| Compound | Space group | Method | Remark | Result |
|---|---|---|---|---|
| NiAs-type CoS | P63/mmc | GGA-PBEsol | - | volume of the unit cell 47.55 Å³; number of atoms in the cell 4; volume per atom 11.89 Å³ |
| AgZnGaSe3 | I-42d, No. 122 | r2SCAN+rVV10 | - | conventional cell volume 1140 Å³; number of formula units Z 8 |
| Zr2NbC2N | P-3m1, No. 164 | r²SCAN | - | unit cell volume (Z = 1) 72.70 Å³ |
| Zn2AlSbSe2 | Imm2 | r²SCAN | - | volume of the unit cell (12 atoms) 298.9 Å³ |
| Ca2Hf3ZrIr4 | C222, No. 21 | PET-OMAD-S (machine-learned potential) | - | volume of the unit cell 431.1 Å³; number of atoms in the cell 20 |
| ordered Ga0.5Al0.5P | Pmn21, No. 31 | GFN1-xTB (tight binding) | - | conventional cell volume 175.4 Å³; number of atoms in the cell 8; volume per atom 21.92 Å³ |
| TlGa15S16 | P3m1 | HSE06+D3 | - | conventional cell volume (Z = 1) 677.8 Å³; volume per atom 21.18 Å³ |
| Y2PdZn | P4/mmm, No. 123 | SevenNet-l3i5 (machine-learned potential) | - | cell volume (Z = 1) 89.84 Å³ |
| Cd2Si2P3I3 | Cm, No. 8 | rev-vdW-DF2 | - | unit cell volume (Z = 2) 500.9 Å³ |
| Ti2FeIn | P4/mmm, No. 123 | r²SCAN | - | cell volume (4 atoms) 63.80 Å³ |
| Mo3WS8 | Imm2, No. 44 | optB88-vdW | - | volume of the unit cell 444.0 Å³; number of formula units Z 2 |
| zinc titanium nitride | I-42d, No. 122 | r²SCAN | - | volume of the conventional unit cell 191.2 Å³; number of formula units Z 4; volume per atom 11.95 Å³ |
| Sc9Al3N2 | P-3m1 | r²SCAN | - | unit cell volume 259.6 Å³; number of formula units Z 1 |
| VAuAl | P4/nmm | r²SCAN | - | unit cell volume 92.04 Å³; number of atoms in the cell 6 |
| TiFeCoSi | F-43m | r²SCAN | - | unit cell volume (16 atoms) 185.4 Å³; volume per atom 11.59 Å³ |
| CrMnIrNi | Pmmm, No. 47 | r²SCAN | not the ground state; doubtful | unit cell volume 46.48 Å³; number of atoms in the cell 4 |
| HfTi3Si3Ge | Pm, No. 6 | PET-OMAD-S (machine-learned potential) | - | volume of the conventional unit cell 122.8 Å³; number of formula units Z 1 |
| delta-Y2S3 | P21/m | r²SCAN | - | volume of the unit cell (30 atoms) 717.6 Å³ |
| CuAu2 | C2/c, No. 15 | PET-MAD-S 1.6 (machine-learned potential) | - | unit-cell volume 190.3 Å³; number of atoms in the cell 12 |
| BC2P | Pmm2, No. 25 | revPBE | - | conventional cell volume (Z = 1) 34.26 Å³ |
| InGa5Al2P8 | R3m | GGA-PBEsol | - | volume of the conventional unit cell (hexagonal axes) 1000 Å³; number of atoms in the cell 48; volume per atom 20.84 Å³ |
| cubic Laves phase HfFe2 | - | PET-OMat-S (machine-learned potential) | - | cell volume 335.1 Å³; number of formula units Z 8; volume per atom 13.96 Å³ |
| LaY2In3 | P4/mmm, No. 123 | PET-OMat-S (machine-learned potential) | - | unit cell volume 168.3 Å³; number of atoms in the cell 6; volume per atom 28.04 Å³ |
| Cs2BiSbO4 | C2, No. 5 | DFT-LDA | - | volume of the conventional unit cell 359.1 Å³; number of formula units Z 2 |